Computed values

With DFT-r2SCAN, we obtain for PrAu3Al7 (R-3c) a resistivity at 300 K with current parallel to a of 13 μΩ·cm and a ρ (I ∥ c) at 300 K of 41 μΩ·cm.

Calculations on Al₈Fe₄Y (No. 139) with DFT-PBEsol yield a resistivity at 300 K with current parallel to a of 18 μΩ·cm and a ρ (I ∥ c) at 300 K of 36 μΩ·cm.

With DFT-r2SCAN, we obtain for La₅AsTe₄ (No. 139) a resistivity at 300 K with current parallel to a of 28 μΩ·cm and a ρ (I ∥ c) at 300 K of 50 μΩ·cm.